First-principles data

Mg2PtSi (P63/mmc)
functional: r²SCAN
computed electronic band gap: 0.00 eV

La2MgNi2 (P4/mbm), La 3d core-level photoemission, reference: fcc lanthanum, in space group 225
functional: r²SCAN
ΔBE (initial-state contribution): -0.66 eV

Pb3CdTe4 (Cmmm)
functional: PBEsol
a-axis length: 8.937 Å
b lattice parameter: 12.66 Å
c: 4.488 Å
ρ: 8.137 g cm⁻³
average nearest-neighbor distance: 3.118 Å

Pd4Pt3Sn (C2/m)
functional: r²SCAN
remark: metallic, and in good metals electrons carry most of the heat
Pugh's ductility index (B/G): 3.86
longitudinal sound velocity: 4.30 km s⁻¹
transverse elastic wave velocity v_t: 1.88 km s⁻¹
Debye velocity: 2.13 km s⁻¹
Debye temperature (Θ_D): 254 K
minimum lattice thermal conductivity: 0.72 W/mK